{"compound": "C18H20Cl6N2O2Pt", "space_group": "P-1", "method": "r2SCAN+rVV10", "electrons per atom (filled shells, N 2p)": 3.5, "band centre from the valence band top (filled shells, N 2p) [eV]": -6.40, "electrons per atom (filled shells, H 1s)": 0.6, "band centre from the valence band top (filled shells, H 1s) [eV]": -5.81, "electrons per atom (filled shells, Pt 5d)": 8.0, "band centre from the valence band top (filled shells, Pt 5d) [eV]": -3.12}
{"compound": "BaMnO(BO3)", "space_group": "Pnma", "method": "r2SCAN+U", "bulk over shear modulus": 2.32, "longitudinal sound speed [km/s]": 5.43, "transverse sound speed [km/s]": 2.84, "mean sound speed [km/s]": 3.17, "Debye temperature [K]": 404, "minimum lattice thermal conductivity [W/(m K)]": 1.1}
{"compound": "Fr3AtI2Br3Cl3", "space_group": "Cm, monoclinic", "method": "HSE06", "calculated band gap [eV]": 3.02}
{"compound": "parawollastonite (CaSiO3)", "space_group": "P21/c", "system": "C on O's site, site 4e at 0.27 0.12 0.39, in the growth that favours it most", "method": "r2SCAN with HSE06 band edges", "formation energy with Fermi level in mid gap [eV]": 3.84}
{"compound": "Sr2Co4GaSi3", "space_group": "P4mm, tetragonal", "method": "r2SCAN", "bulk modulus [GPa]": 79}
{"compound": "Cu3F8", "space_group": "P21/c, monoclinic", "method": "HSE06", "calculated least direct gap [eV]": 2.51}
{"compound": "Mn2RhCu", "space_group": "Pmm2", "method": "r2SCAN", "interband ε2 (0.5 eV)": 43, "interband ε2 (0.75 eV)": 39, "interband ε2 (1 eV)": 36, "interband ε2 (1.25 eV)": 32, "interband ε2 (1.5 eV)": 31, "interband ε2 (2 eV)": 26}
{"compound": "Hf3VFe8", "space_group": "R3m, rhombohedral", "method": "r2SCAN with spin–orbit coupling", "orbital moments (spins along c, V) [μB]": -0.080, "orbital moments (spins along a, V) [μB]": -0.065}
{"compound": "Na5Ti2S6", "space_group": "C2/c", "method": "r2SCAN", "formation energy [eV per atom]": -1.47}
{"compound": "Sr6PdPt2", "space_group": "P-31m", "method": "r2SCAN", "interband ε2 (0.5 eV)": 29, "interband ε2 (0.75 eV)": 28, "interband ε2 (1 eV)": 28, "interband ε2 (1.25 eV)": 21, "interband ε2 (1.5 eV)": 16, "interband ε2 (2 eV)": 8.0}
{"compound": "IGZO", "space_group": "R3m, rhombohedral", "system": "Au_Zn", "method": "r2SCAN with HSE06 band edges", "unpaired electrons (charge +2)": 1, "unpaired electrons (charge +1)": 0.00, "unpaired electrons (charge 0)": 1, "unpaired electrons (charge -1)": 0.00}
{"compound": "ScZn2SbS6", "space_group": "R3, rhombohedral", "method": "MACE-MPA-0 (machine-learned potential)", "formation energy [eV per atom]": -0.63}
{"compound": "VNi", "space_group": "P4/mmm, tetragonal", "system": "uniaxially strained by +1% along [001]", "method": "MEAM (force field)", "volume [Å³ per atom]": 12.4}
{"compound": "BiZr2Se6", "space_group": "C2/m, monoclinic", "method": "r2SCAN+rVV10", "nearest neighbours (Zr–Se) [Å]": 2.68, "nearest neighbours (Bi–Se) [Å]": 2.88}
{"compound": "MnCo4Ga3", "space_group": "R-3m", "system": "-3.6% biaxial strain in the (0001) plane", "method": "SevenNet-0 (machine-learned potential)", "lowest optical phonon at the zone centre (negative if imaginary) [cm⁻¹]": 124.8}
{"compound": "CuAsS2", "space_group": "Pnma, orthorhombic", "method": "r2SCAN with spin–orbit coupling", "remark": "The undoped crystal's own electrons and holes change the coefficient by 10 μV/K or more up to 10¹⁹ per cm³ at 600 K and up to 10²⁰ at 900 K, and the second set's often at heavier doping and lower temperature too. Those values, of which some even have their sign reversed, hang on the gap, and on giving electrons and holes the same relaxation time. r2SCAN usually makes a gap too narrow", "undoped Seebeck coefficient (c, 300 K) [μV/K]": 184, "undoped Seebeck coefficient (c, 600 K) [μV/K]": 274, "undoped Seebeck coefficient (c, 900 K) [μV/K]": 270}
{"compound": "SrAl4Se7", "space_group": "Pmn21", "method": "r2SCAN+rVV10", "energy above hull [meV/atom]": 49, "cohesive energy [eV/atom]": 4.21, "density [g/cm³]": 3.95}
{"compound": "distrontium stannate", "space_group": "Pbam, orthorhombic", "method": "r2SCAN", "mean Bader charge (Sr) [e]": 1.58, "mean Bader charge (Sn) [e]": 2.46, "mean Bader charge (O) [e]": -1.40}
{"compound": "amorphous O66.67Zr33.33", "system": "Te_Zr", "method": "HSE06", "remark": "this method missed its lab check; a learned potential made the glass", "standard deviation over sites of the vertical level above valence band (charge +2 to +1) [eV]": 0.23, "standard deviation over sites of the vertical level above valence band (charge +1 to +2) [eV]": 0.25, "standard deviation over sites of the vertical level above valence band (charge +1 to 0) [eV]": 0.21, "standard deviation over sites of the vertical level above valence band (charge 0 to +1) [eV]": 0.20, "standard deviation over sites of the vertical level above valence band (charge -1 to 0) [eV]": 0.31}
{"compound": "Mg4RuPtSi2", "space_group": "P-6m2", "method": "r2SCAN", "unscreened plasma energy of free electrons [eV]": 4.91, "least unscreened plasma energy over polarisations [eV]": 0.54, "lowest plasmon [eV]": 16.87, "sunlight absorbed by an opaque piece [%]": 47, "width of hyperbolic range [eV]": 0.44}
{"compound": "HfNbTaTiC4", "space_group": "P-1, triclinic", "method": "r2SCAN", "density of states within about 0.4 eV of the Fermi level [states/eV per atom]": 0.277}
{"compound": "C14 Mg2Lu", "space_group": "P63/mmc, hexagonal", "system": "(10-10) facet, 10.2 Å thick film", "method": "r2SCAN", "surface energy [J/m²]": 1.00}
{"compound": "ScRhCu4", "space_group": "F-43m, cubic", "method": "PBEsol", "volume [Å³ per atom]": 13.0}
{"compound": "Sr2Ca(BO3)2", "space_group": "R-3m, rhombohedral", "system": "N_O", "method": "DD-RSH-CAM", "remark": "The perfect crystal gains by a distortion that a defect or a carrier set off in another calculation, so it is probably unstable at 0 K, and these numbers are for the undistorted form", "transition level above valence band (+1/0) [eV]": 1.68, "transition level below conduction band (+1/0) [eV]": 5.55, "transition level above valence band (0/-1) [eV]": 4.08, "transition level below conduction band (0/-1) [eV]": 3.15}
{"compound": "Rb2U3O8(TeO3)2", "space_group": "P-1, triclinic", "method": "HSE06", "calculated band gap [eV]": 3.90}
{"compound": "Mg5Si2O8F2", "space_group": "P21/c", "system": "at 600 K", "method": "r2SCAN", "median free path (heat carriers) [nm]": 15, "median speed (heat carriers) [km/s]": 4.5, "median lifetime (heat carriers) [ps]": 3.1}
{"compound": "Ag3Zn7Al", "space_group": "P3m1, trigonal", "method": "r2SCAN", "reflectance (450 nm) [%]": 81, "reflectance (550 nm) [%]": 79, "reflectance (633 nm) [%]": 79, "reflectance (650 nm) [%]": 79}
{"compound": "neodymium oxide fluoride", "space_group": "Pnma, orthorhombic", "method": "r2SCAN", "mean Bader charge (Nd) [e]": 2.24, "mean Bader charge (O) [e]": -1.38, "mean Bader charge (F) [e]": -0.86}
{"compound": "Ca12Bi4N3Se", "space_group": "Im-3m", "method": "r2SCAN+rVV10", "formation energy [eV per atom]": -1.25}
{"compound": "TlScCdF6", "space_group": "P312", "method": "LDA", "remark": "doubtful: it relaxed to a cell whose proportions differ from the given one's by over 8%", "volume [Å³ per atom]": 16.9}
{"compound": "ZrPd2Au", "space_group": "I4/mmm, tetragonal", "system": "pressure: 10 GPa", "method": "HSE06", "volume [Å³ per atom]": 15.8}
{"compound": "CrSnSe3", "space_group": "R-3, rhombohedral", "method": "HSE06", "calculated least direct gap [eV]": 1.42}